Calculated properties

Task: estimate the HSE06 + SOC result for p-type transport in AgCuZrTe3 [C2/m].
Answer: largest ratio of power factor to scattering time at 300 K with a thermopower of at least 100 μV/K in magnitude 3.4 ×10¹⁰ W/(m K² s) and largest ratio of power factor to scattering time at 600 K with a thermopower of at least 100 μV/K in magnitude 12 ×10¹⁰ W/(m K² s)

Task: estimate the DFT-r2SCAN result for Tb4Mg3Co2 [P2/m].
Answer: number of electrons in occupied 5d states per Tb atom 2.5, band center ε_5d − E_F of occupied Tb states -1.53 eV, number of electrons in occupied 3d states per Co atom 7.9 and band center ε_3d − E_F of occupied Co states -1.93 eV

Task: estimate the LDA (VWN) result for TiTaCu2 [Pmmm].
Answer: DOS within ~0.2 eV of E_F 0.934 states/eV per atom and ⟨v_F⟩ 4.014 10⁵ m/s

Task: estimate the DFT-HSE06 result for Ca6La3Al2GaN3 [C2/m].
Answer: DOS within ~0.4 eV of E_F 0.589 states/eV per atom and Ca2LaAlN–Ca2LaGaN mixing energy (P4/mmm endmembers as reference) 0.382 meV/atom

Q: What does HSE06+D3(BJ) give for ZrPt3Se6Te2 [P3m1]?
A: The DOS within ~0.4 eV of E_F is 0.185 states/eV per atom.

Task: estimate the r²SCAN + SOC result for C18H33N3O5 [P1].
Answer: E_g (r2SCAN+SOC) 5.10 eV

Task: estimate the DFT-r2SCAN result for ZrTiPd2Sn2 [Pm].
Answer: linear pressure coefficient of E_g 5.5 meV/GPa, calculated bandgap volume deformation potential α_V -0.72 eV, calculated volume deformation potential of the minimum direct band gap -0.67 eV and bulk modulus B 130 GPa

Task: estimate the DFT-r2SCAN result for SrMgZnF6 [P-31c] (at 300 kelvin).
Answer: cubic anharmonic force as a percentage of the harmonic force at classical thermal displacements 22, % of heat-carrying phonon scattering from 4ph processes 9 and coherence contribution to lattice thermal conductivity in percent 13

Task: estimate the DFT-r2SCAN result for a neutral Ga-on-Te antisite (next to 1 Ga and 5 In) in In5Ga3Te8 [I4/mmm] (32-atom cell, from the pure elements).
Answer: defect formation energy 1.0 eV

Task: estimate the r²SCAN+D3(BJ) result for ZrS2 [P63mc] (+2% uniaxial strain parallel to [11-20]).
Answer: strain energy 3.680 meV/atom and uniaxial tensile stress (negative in compression) 2.529 GPa

Task: estimate the DFT-PBEsol result for LiNi2 [Imma].
Answer: DOS within ~0.4 eV of E_F 0.974 states/eV per atom, DOS spin polarization near E_F -44.20 %, highest Γ-point phonon frequency of the simulation cell 550.1 cm-1 and maximum spin magnetic moment on a single atom 0.442 Bohr magnetons

Task: estimate the DFT-r2SCAN result for Na6VH8 [Fm-3m].
Answer: T_MFA 8.8 K, paramagnetic Curie temperature θ_p -26 K, spin wave (SW) bandwidth W_SW 3.0 meV, maximum spin-wave velocity 2.1 km s⁻¹ and slowest spin-wave velocity v_sw 0.09 km s⁻¹